rhombohedral Tl$_{2}$Mg(SeO$_{3}$)$_{2}$ [R$\bar{3}$m, rhombohedral] by r²SCAN => hole mass (in the ab plane) 2.0 m_e, hole mass (along c) 0.92 m_e
infinite-layer LaNiO$_{2}$ by r2SCAN+U => quadrupole coupling size (O) 2.52 MHz, highest NQR line (O) 0.737 MHz
cubic Co$_{3}$NiMn$_{4}$ [Im$\bar{3}$m, cubic] by MACE-MPA-0 (machine-learned potential) => formation energy -0.05 eV/atom
orthorhombic Sc$_{5}$TiCu$_{6}$ [Immm, orthorhombic] by r²SCAN => width of hyperbolic range 0.00 eV, mean interband ε2 from 800 to 2500 nm 31
tetragonal ZrAu$_{2}$Zn [P4/mmm, tetragonal] by MACE-MPA-0 (machine-learned potential) => formation energy -0.42 eV/atom
RhPtNiGa [F-43m], +2.25% biaxial strain in the (110) plane, other dimensions held by PBEsol+DMFT => largest lasting moment of a d shell in the paramagnet 0.715 μB, largest instantaneous moment of a d shell 1.187 μB
monoclinic CoPt$_{3}$ [C2/m, monoclinic], +2.4% (001) biaxial strain by HSE => lowest optical phonon at the zone centre (negative if imaginary) 78.15 cm⁻¹
tetragonal MgFeVO$_{4}$ [P4$_{1}$, tetragonal] by r2SCAN+U => magnetic moment 0.43 μB/atom
monoclinic La$_{2}$ZnIn$_{2}$ [C2/m, monoclinic] by r²SCAN => log moment slope with log volume -0.14, hydrostatic bulk modulus 53.4 GPa
rock-salt PbTe by r2SCAN+rVV10 => shear modulus 28 GPa, Young's modulus 69 GPa [expt.: shear modulus = 21.1 GPa (rock salt, ultrasonic sound velocity), Young's modulus = 56.9 GPa]
trigonal YCu$_{3}$I$_{6}$ [P$\bar{3}$1c, trigonal] by an estimate of Ce³⁺'s light (r2SCAN+U ΔSCF and a learned potential's force constants, scaled to measurement) => estimated energy of Ce³⁺'s 5d-4f emission 2.78 eV
monoclinic YScTa$_{2}$Ir$_{4}$Sb$_{2}$P$_{2}$ [Pm, monoclinic] by HSE03 (remark: doubtful: it includes the strain energy of another functional's geometry) => energy of mixing from YScTa2Ir4Sb4 and YScTa2Ir4P4 in the Pm structure 40.63 meV/atom